Simulation summary

AlTaTiW (space group F-43m, No. 216), in the unit cell of TiWMoAl by PET-OMAD-S (machine-learned potential) -> lowest optical-branch frequency at the BZ center (negative for an imaginary mode) 144.2 cm⁻¹
Au3La2Sn6 (space group I4mm, No. 107) by r²SCAN -> formation energy from the elements -0.53 eV per atom